At the PET-OMat-S (machine-learned potential) level, P_S (site 1 of 2) in TaS₂H (R3m, No. 160) (site fraction 1/14) (remark: doubtful: it includes the strain energy of another functional's geometry) shows a ΔE_sub of 2.18 eV.
At the r²SCAN+rVV10 level, Nb₂WSeS₅ (Cm, No. 8) shows an average volume per atom of 19.5 Å3/atom.
According to r²SCAN+U shifted to the HSE06 gap, Sr2BiFeO6 (Fm-3m) has an α at 589 nm (direct transitions only) of 0.30 per μm and a photovoltaic efficiency limit of a 0.5 μm film from direct optical transitions of 10.5 %.
According to r²SCAN+rVV10 shifted to the HSE06 gap, RbGdZnTe3 (Cmcm) has a refractive index n (λ → ∞) of 2.57, an electronic contribution to the dielectric constant of 6.58, a n(589 nm) of 2.89, a long-wavelength Δn of 0.170, a birefringence (λ = 589 nm) of 0.324 and an optical absorption edge at 1 μm⁻¹ (direct transitions only) of 2.31 eV.
According to r²SCAN+rVV10, AgTe₂Se (I4mm, No. 107) has a reflectance (λ = 450 nm) of 77 %, a reflectance (λ = 550 nm) of 70 %, a reflectance (λ = 633 nm) of 77 % and a reflectance (λ = 650 nm) of 78 %.
According to r²SCAN+U, GeV2O4F2 (Pnma) has a per-atom electron population of the occupied O(2p) states of 5.0, an occupied O 2p band centre relative to the VBM of -4.28 eV, a per-atom electron population of the occupied F(2p) states of 5.6 and an occupied F 2p band centre relative to the VBM of -5.53 eV.
At the r2SCAN level, ThMnCo₄ (Cmmm, No. 65) shows a theoretical bandgap of 0.00 eV.
According to MACE-MPA-0 (machine-learned potential), CoPdSi₂ (P4mm, No. 99) has a shear modulus (VRH average) of 42.71 GPa, a Hill Young's modulus EH of 117.3 GPa, a C11 of 175.1 GPa, a C12 of 163.2 GPa, a C13 of 112.8 GPa and a C33 of 262.7 GPa.
According to HSE06, Mg2Cd3SeTe4 (R3m) (+2.4% biaxial strain in the (10-10) plane, other dimensions held) has a lowest q = 0 optical phonon frequency ν_opt (minus sign if imaginary) of 24.24 1/cm.
According to r2SCAN, Ta₃FeRu₂ (Cmmm, No. 65) has an imaginary dielectric function ε2 (interband only) at 0.5 eV of 61, an imaginary dielectric function ε2 (interband only) at 0.75 eV of 44, an imaginary dielectric function ε2 (interband only) at 1 eV of 37, an imaginary dielectric function ε2 (interband only) at 1.25 eV of 34, an imaginary dielectric function ε2 (interband only) at 1.5 eV of 30 and an imaginary dielectric function ε2 (interband only) at 2 eV of 22.
According to r²SCAN+rVV10, C₇H₇BrO (P2₁, No. 4) has a band gap pressure coefficient of -144 meV/GPa, a theoretical hydrostatic deformation potential of the gap (dE_g/dlnV) of 1.82 eV, a theoretical volume deformation potential of the minimum direct band gap of 1.04 eV and an inverse volume compressibility of 12.7 GPa.
According to PBEsol, La₃Pd₂Ge₂ (Immm, No. 71) has a density of states within about 0.2 eV of the Fermi energy of 0.878 states/eV per atom.